Calculated properties

* CaIr<sub>3</sub>Si<sub>7</sub> in R-3c, single scandium impurity atom: r2SCAN (remark: it replaces Ca) heat of solution at saturation -0.26 eV, change of volume -4.3 Å³ per solute atom
* CrB-type YGe, single scandium impurity atom: r2SCAN (remark: it replaces Y) heat of solution at saturation 0.20 eV, change of volume -6.9 Å³ per solute atom
* β1-Cu<sub>3</sub>Al in Fm-3m, single iron impurity atom: r2SCAN (remark: it replaces Cu) heat of solution at saturation 0.56 eV, change of volume 1.3 Å³ per solute atom, solute moment 2.9 μB
* CaAuBi in F-43m, single sulfur impurity atom: r2SCAN+rVV10 (remark: it replaces Au) heat of solution at saturation 2.32 eV, change of volume 10.5 Å³ per solute atom
* δ-TaN in Fm-3m, dilute F<sub>N</sub>: r2SCAN heat of solution at saturation 1.87 eV, change of volume 7.6 Å³ per solute atom
* Nb3VS6 in P6322, dilute Mn solute: r2SCAN (remark: it replaces V) heat of solution at saturation -0.06 eV, change of volume 3.4 Å³ per solute atom, solute moment 4.1 μB
* Ti<sub>3</sub>ZnN in Pm-3m, single silver impurity atom: r2SCAN (remark: it replaces Zn) heat of solution at saturation 0.11 eV, change of volume 2.1 Å³ per solute atom
* TaIrTe<sub>4</sub> in Pmn2<sub>1</sub>, single germanium impurity atom: r2SCAN+rVV10 (remark: it replaces Te) heat of solution at saturation 0.81 eV, change of volume -1.8 Å³ per solute atom
* ZrSi2 in Cmcm, dilute La solute: r2SCAN (remark: it replaces Zr) heat of solution at saturation 1.96 eV, change of volume 16.8 Å³ per solute atom
* B20 MnSi in P2<sub>1</sub>3, single antimony impurity atom: r2SCAN (remark: it replaces Si) heat of solution at saturation 1.99 eV, change of volume 9.3 Å³ per solute atom
* L12 ScAl<sub>3</sub> in Pm-3m, single silver impurity atom: r2SCAN (remark: it replaces Al) heat of solution at saturation -0.15 eV, change of volume 2.3 Å³ per solute atom
* Ir<sub>3</sub>Se<sub>8</sub> in R-3, single manganese impurity atom: r2SCAN (remark: it replaces Ir) heat of solution at saturation 0.19 eV, change of volume 5.3 Å³ per solute atom, solute moment 4.0 μB